r2SCAN+SOC gives conduction electrons in LaZnPO in P4/nmm, tetragonal (remark: The undoped crystal's own electrons and holes change the coefficient by 10 μV/K or more up to 10¹⁸ per cm³ at 900 K, and the second set's often at heavier doping and lower temperature too. Those values hang on the gap, and on giving electrons and holes the same relaxation time. r2SCAN usually makes a gap too narrow. HSE06 gives these bands a gap of 1.40 eV) a maximum S²σ/τ at 300 K of 3.1 ×10¹⁰ W/(m K² s), a maximum S²σ/τ at 600 K of 8.6 ×10¹⁰ W/(m K² s) and a maximum S²σ/τ at 900 K of 15 ×10¹⁰ W/(m K² s).